Calculated properties

Q: What does r²SCAN + spin-orbit coupling give for NbCo (Cmcm)?
A: The μ_orb of Nb (spins ∥ a) is -0.001 μ_B and the m_orb(Co) for M ∥ c is 0.039 μ_B.

Q: What does r²SCAN+rVV10 with HSE06 band edges give for hexagonal hafnium (10-10) deposited on monoclinic Bi2In4S9 (100) (remark: this method failed a lab check: a barrier's change between two metals on one substrate)?
A: The E_c − E_F at the interface is -0.08 eV and the E_F − E_v at the interface is 2.38 eV.

Q: What does r²SCAN give for GdRe4Si2 (Pnnm)?
A: The maximum phonon frequency is 434 cm⁻¹, the average phonon frequency ⟨ω⟩ is 210 cm⁻¹, the Debye temperature from the mean lattice vibrational frequency is 403 K, the max. phononic bandgap width is 80 cm⁻¹, the zero-point vibrational energy is 39.1 meV per atom and the isochoric specific heat capacity (298 K) is 0.164 kJ/(kg K).

Q: What does AMSET without the carriers' screening of phonons (r²SCAN's bands fitted to HSE06's, with spin-orbit coupling) give for NaZn(SO4)F (C2/c)?
A: The relative contribution of polar optical phonons to electron scattering in the pure crystal at 900 K is 98 %, the best-to-worst-axis S²σ ratio at 900 K from AMSET, at the electron concentration that maximizes the best-axis S²σ is 1.1, the peak n-type thermoelectric power factor S²σ at 900 K along the most favorable axis, from AMSET is 1.1 μW/(cm K²), the σ (AMSET, n_e = 10¹⁹ cm⁻³, T = 900 K) is 3 S/cm and the AMSET-calculated mobility at 900 K for an electron concentration of 10¹⁹ cm⁻³ is 2 cm2/V·s.

Task: estimate the HSE result for a (010)-oriented PtSn2 surface (P21/c) (9.9 Å film).
Answer: work function Φ 4.20 eV

Task: estimate the r²SCAN result for Ta3CoAl2C (Fd-3m).
Answer: ρ(300 K) 59.0 uOhm cm

Task: estimate the HSE result for Ni substituting for Cu (3-fold site) in TiCu3O4 (Cm) (1 in 9) (remark: doubtful: the average over energy may be far from the value at the Fermi level itself, and can even change the other way).
Answer: average DOS within approximately ±0.4 eV of the Fermi level 0.030 states/eV per atom and spin polarisation near the Fermi level -23.94 %

Task: estimate the r²SCAN result for Li2SeO4·H2O (P21).
Answer: highest polar longitudinal optical phonon frequency 3654 cm⁻¹

Task: estimate the PET-OMat-S (machine-learned potential) result for Ni2In (Cmcm) (remark: without LO-TO splitting).
Answer: highest optical phonon frequency at Γ 227 cm⁻¹

Q: What does r²SCAN give for Bi2MgPtO6 (P21/c)?
A: The O 2p orbital occupancy per atom is 5.0 and the O 2p-band center vs. VBM (occupied states) is -3.54 eV.

Task: estimate the r²SCAN result for CaGaGe (P63/mmc).
Answer: wavelength of the dip in R(λ) 420 nm and R at the reflectance dip 47 %

Task: estimate the HSE result for RbCu5S3 (Pmma).
Answer: computed E_g 1.11 eV

Task: estimate the DD-r²SCANH result for MgLi2PbS4 (I-42m).
Answer: computed minimum vertical band gap 2.688 eV

Q: What does vdW-DF3-opt2 give for Ba2ZnV2O8 (P21/c)?
A: The formation enthalpy is -2.79 eV per atom.

Task: estimate the r²SCAN result for marcasite-type RuAs2 (Pnnm) (at 300 K).
Answer: lattice thermal conductivity along the a axis within a single 100 nm grain 19 W/(m·K), κ_L along b in a single 100 nm grain 20 W/(m·K) and intragrain lattice thermal conductivity along c for a grain size of 100 nm 22 W/(m·K)

Q: What does r²SCAN+rVV10 give for Ba5SiO4Br6 (C2/c)?
A: The electron DOS effective mass is 0.56 mₑ, the CB effective density of states at 300 K is 1e+19 per cm³, the energy separation to the next conduction band is 0.14 eV, the effective mass of holes is 5.0 mₑ, the valence band DOS mass is 4.0 mₑ and the effective density of states at the valence band edge at 300 K is 2e+20 per cm³.

Task: estimate the GGA-PBEsol result for ordered SnS0.2Se0.6Te0.2 (R3m) (at 2 GPa).
Answer: a-axis lattice constant 4.184 Å, unit cell dimension c 50.95 Å, ρ 6.386 g/cm3, average nearest-neighbor distance 2.930 Å, distance from selenium to the closest atom in its first coordination shell 2.939 Å and largest Se–ligand distance in the first coordination shell 2.949 Å

Task: estimate the r²SCAN result for V4AgAlC2 (P-6m2).
Answer: average DOS within approximately ±0.2 eV of the Fermi level 0.557 states/eV per atom

Q: What does GW (G0W0@r²SCAN) give for Sr6GaN5 (P63/mcm)?
A: The computed E_g is 1.28 eV.

Task: estimate the r²SCAN result for GaAl3N4 (Pmn21).
Answer: position of the strongest Raman peak 600 cm⁻¹, area % of the strongest Raman peak 21, Raman efficiency (strongest line) 29 ×10⁻⁹ per cm per sr, sum of the scattering efficiencies of all Raman lines 140 ×10⁻⁹ per cm per sr and orientationally averaged clamped-ion permittivity 4.47

Q: What does HSE give for O on P's site in Ag2Cd3P10 (R3m) (site 9b at 0.18 0.82 0.24)?
A: The (1+/1−) transition level above the valence band is 0.97 eV and the (1+/1−) transition level below the conduction band is 0.56 eV.

Q: What does r²SCAN+rVV10 give for AlHS (Pnnm)?
A: The formation enthalpy is -0.69 eV per atom.

Q: What does HSE give for GaNbO4 (C2/m)?
A: The computed E_g is 5.13 eV.

Task: estimate the r²SCAN result for VRuNiSi3 (R3m).
Answer: average DOS within approximately ±0.2 eV of the Fermi level 0.519 states/eV per atom